Calculated properties

We ran r2SCAN on Co₂KAs₂ (I4/mmm) and found that its orbital-resolved DOS at E_F for Co 3d (eV⁻¹ per Co atom) is 0.51, its orbital-resolved DOS at E_F for As 4s (eV⁻¹ per As atom) is 0.006 and its orbital-resolved DOS at E_F for As 4p (eV⁻¹ per As atom) is 0.31.

We ran r2SCAN+rVV10 with HSE06 band edges on Pm-3m LaZn(100) on R-3m KNdS2(10-14) (remark: this method failed a lab check: a barrier's change between two metals on one substrate; 4f levels left out) and found that its n-type SBH is 0.616 eV and its p-type SBH is 2.46 eV.

When orpiment (arsenic(III) sulfide) (T = 300 K) is calculated with r2SCAN+rVV10, the Λ_median of heat-carrying phonons is 24 nm, the median group speed of heat-conducting phonon modes is 1.9 km s⁻¹ and the median lifetime of the phonons responsible for heat conduction is 12 ps.

When InY₃S₆ (R3) is calculated with r2SCAN, the formation enthalpy is -2.0 eV per atom.

We ran r2SCAN on Tl2Ni2NpS4 (C2/m) and found that its electron effective mass is 2.90 mₑ.

We ran AM05 on Fe2TeS6 (P42/mnm) (at 15 GPa) and found that its DOS near E_F (about ±0.4 eV) is 0.660 states/eV per atom, its DOS spin polarization near E_F is -10.69 % and its largest single-site spin moment (m_max) is 0.995 μ_B.

When the (11-21) surface of FeVB (P-62m) (FeB-terminated, with V beneath and, on the other side, terminated by 2 B, with 2 V beneath) is calculated with r2SCAN, the average surface energy is 3.22 J m-2 and the mean tensile surface stress averaged over in-plane directions is 1.8 N/m.

When zinc metatitanate (R-3c) is calculated with HSE06, the theoretical smallest direct gap is 4.07 eV and the theoretical E_g^SOC is 4.01 eV. When ZnTiO3 (R-3) is measured, the band gap is 3.06 eV and the band gap is 3.1 eV.

When Ni₃PtRuCo₃ (Fmmm) is calculated with MACE-MPA-0 (machine-learned potential) (remark: without LO-TO splitting), the highest-frequency Γ mode without LO–TO splitting is 246 cm⁻¹.

We ran LAK on Ru₃Ir₃Nb₂ (P-6m2) ((1,1) superlattice) (remark: doubtful: it includes the strain energy of another functional's geometry) and found that its formation enthalpy is -0.5 eV per atom.

When VNa₄O₄ (P-1) is calculated with r2SCAN+U, the average vanadium spin moment with its induced spin polarisation included is 1 μ_B.

We ran r2SCAN+U on ScCr2VO6 (R3) (at 300 K) and found that its Λ_median of heat-carrying phonons is 60 nm, its median group speed of heat-conducting phonon modes is 4.3 km s⁻¹ and its median lifetime of the phonons responsible for heat conduction is 12 ps.

When Ir substituting for Ti in Ti3Pt (Pm-3n) (1 in 24) is calculated with r2SCAN+SOC, the DOS near E_F (about ±0.4 eV) is 1.014 states/eV per atom.

When BiY₂As (R-3m) is calculated with r2SCAN+rVV10, the ρλ product along the least favorable axis is 66.8 ×10⁻¹⁶ Ω m².

We ran r2SCAN with HSE06 band edges on Ce_Sr in WSr₃N₄ (Pmn2₁) (4b (0.24 0.33 0.5), allowed μ_i giving the lowest defect E_form) (remark: further charges may be stable) and found that its formation energy ΔE_f with the Fermi level at the center of the bandgap is 0.49 eV.

We ran r2SCAN + spin-orbit coupling on conduction-band electrons in Ba₉Ge₄O (I4/m) (remark: The undoped crystal's own electrons and holes change the coefficient by 10 μV/K or more up to 10¹⁹ per cm³ at 600 K and up to 10²⁰ at 900 K, and the second set's often at heavier doping and lower temperature too. Those values hang on the gap, and on giving electrons and holes the same relaxation time. r2SCAN usually makes a gap too narrow. HSE06 gives these bands a gap of 0.39 eV) and found that its 600 K Seebeck coefficient when doped to 1e+18 carriers per cubic centimeter is -234 uV/K, its 600 K Seebeck coefficient when doped to 1e+19 carriers per cubic centimeter is -297 uV/K, its 600 K Seebeck coefficient when doped to 1e+20 carriers per cubic centimeter is -178 uV/K and its 600 K Seebeck coefficient when doped to 1e+21 carriers per cubic centimeter is -59 uV/K.

When a film of InP (110) on InGaP₂ (100) [zincblende (110)] is calculated with r2SCAN+rVV10 (remark: not checked against measurements), the valence band offset E_v(InP) − E_v(InGaP₂) is 0.01 eV and the conduction band offset E_c(InP) − E_c(InGaP₂) is -0.32 eV.

We ran r2SCAN on AuNi₆Ir (P4/mmm) and found that its DOS near E_F (about ±0.2 eV) is 1.066 states/eV per atom, its DOS spin polarization near E_F is -65.34 % and its largest single-site spin moment (m_max) is 0.934 μ_B.

When SnRh₂RuSc₄ (R-3m) is calculated with r2SCAN, the principal component of the electric field gradient at the ruthenium site is 3.35 ×10²¹ V/m², the η_Q(Ru) is 0.00, the unsigned quadrupole coupling constant (QCC) of Ru is 37.2 MHz, the frequency of the uppermost Ru NQR line is 11.2 MHz, the principal component of the electric field gradient at the rhodium site is -1.85 ×10²¹ V/m² and the η_Q(Rh) is 0.00.

When chalcopyrite cadmium silicon arsenide (T = 300 K) is calculated with r2SCAN, the κ_ph is 7.7 W/m-K, the κ_L (isotopically pure) is 7.8 W/m-K, the lattice contribution to the thermal conductivity with 100 nm grains is 3.0 W/m-K, the lattice component of thermal diffusivity is 4.9 mm²/s, the isochoric heat capacity per unit volume is 1.58 MJ/(m³ K) and the C_v-weighted anharmonic phonon linewidth as % of frequency is 0.99.

When Ga₄Sc₂O₉ (P-3c1) is calculated with r2SCAN, the hydrogenic donor ionization energy E_D is 25.82 meV, the effective donor Bohr radius a_D is 17.0 Å and the effective static dielectric constant seen by a point charge is 16.2.

When Zn2NCl (Pna21) is calculated with r2SCAN, the ρ is 4.44 g/cm^3.

We ran r2SCAN on Rh₃HfMg₂ (P-3m1) and found that its shear modulus G is 74.3 GPa, its modulus of elasticity is 192 GPa, its Poisson ratio is 0.29, its ρ is 9.55 g/cm^3, its inverse volume compressibility is 153 GPa and its universal anisotropy factor A_U is 0.02.

We ran r2SCAN on Ca2Ni3GaAs4 (P-4m2) and found that its DOS at E_F is 0.45 per eV per atom.

When Rh₅Mg₄Sc (P4/mmm) is calculated with r2SCAN, the shear modulus G is 65.9 GPa, the modulus of elasticity is 169 GPa, the Poisson ratio is 0.29, the ρ is 7.22 g/cm^3, the inverse volume compressibility is 132 GPa and the universal anisotropy factor A_U is 0.06.

When manganese tungstate (P2/c) (temperature: 300) is calculated with r2SCAN+U, the four-phonon contribution to the total scattering rate of heat-carrying phonons at 300 K (BTE, r2SCAN+U) is 5.1 % and the mean free path at which the normalized cumulative κ_ph reaches 0.5 at 300 K in r²SCAN+U BTE calculations is 20.8 nm.

We ran r2SCAN+U and HSE06 on ordered K₀.₅Li₀.₅MnSi₂O₆ (C2/m) and found that its highest polar LO phonon frequency is 1124 cm⁻¹.

We ran r2SCAN+rVV10 on Sn₃AgCs (I4mm) and found that its B_0 is 40 GPa.

When YLa₃S₄ (C2/m) is calculated with r2SCAN, the ρλ product along the least favorable axis is 14.3 ×10⁻¹⁶ Ω m².

When RhHf (Pm-3m) is calculated with rVV10, the length of lattice vector a is 3.291 Å. Experiment gives it a = 3.227 Å (CsCl type, X-ray diffraction).

When Sr₃SiP₄ (Pnma) is calculated with r2SCAN shifted to the HSE06 gap, the theoretical excess of the optical onset over the energy gap is 0.03 eV, the energy at which direct absorption first reaches 10 per micrometre is 2.14 eV and the maximum theoretical PV efficiency for a 0.5-micrometer-thick absorber (direct absorption only) is 22.9 %.

When N_O in ZrCaGeO₅ (P-1) (2i site at (0.31, 0.89, 0.63), under the growth conditions most favorable for the defect) is calculated with r2SCAN with HSE06 band edges (remark: further charges may be stable), the formation energy ΔE_f with the Fermi level at the center of the bandgap is 2.54 eV.